ScTa₅ (P-62m, #189) was studied in PET-MAD-S 1.6 (machine-learned potential), where its cell volume equals 114.4 Å³ and its number of atoms in the cell equals 6. Within r²SCAN+D3(BJ), C₂₃H₂₅NO₄ (P-1, #2) is found to have a cell volume of 979.3 Å³ and a number of formula units Z of 2. Mg2FeMoO6 (R3) was studied in r²SCAN+U, where its cell volume (hexagonal axes) equals 319.5 Å³ and its number of atoms in the cell equals 30. ScPdGa (P-62m, #189) was studied in r²SCAN, where its cell volume (9 atoms) equals 154.9 Å³ and its volume per atom equals 17.21 Å³.